Calculated properties

| compound | space group | functional | lowest photon energy with direct absorption coefficient α$_{dir}$ ≥ 1 μm⁻¹ [eV] | computed absorption edge offset above E$_{g}$ [eV] | lowest photon energy with direct absorption coefficient α$_{dir}$ ≥ 10 μm⁻¹ [eV] | direct optical absorption coefficient α at λ = 589 nm [per μm] | ideal solar cell efficiency η (thickness L = 0.5 μm, direct absorption) [%] |
|---|---|---|---|---|---|---|---|
| C$_{11}$H$_{14}$O$_{2}$S | P2$_{1}$, No. 4 | r²SCAN+rVV10 shifted to the HSE06 gap | 5.12 | 0.10 | 5.92 | 0.00 | 0.0 |